Q: What does r²SCAN+rVV10 give for the 121Sb Mössbauer spectrum of SbSe (space group Imm2)?
A: The Sb isomer shift relative to InSb is -4.54 mm/s, the Sb quadrupole interaction eQV_zz is 10.83 mm/s, the Sb-site Vzz is -24.7 ×10²¹ V/m² and the ηQ(Sb) is 0.36.

Q: What does DFT-r2SCAN give for the 121Sb Mössbauer spectrum of Pd3Bi2Sb (space group Cmcm)?
A: The Sb isomer shift relative to InSb is -0.26 mm/s, the Sb quadrupole interaction eQV_zz is 1.29 mm/s, the Sb-site Vzz is -2.94 ×10²¹ V/m² and the ηQ(Sb) is 0.24.

Task: estimate the DFT-r2SCAN result for the 121Sb nuclear gamma resonance (NGR) spectrum of Pd4SnSb (space group Pnma).
Answer: Sb isomer shift relative to InSb 1.00 mm/s, Sb quadrupole interaction eQV_zz -6.41 mm/s, Sb-site Vzz 14.6 ×10²¹ V/m² and ηQ(Sb) 0.65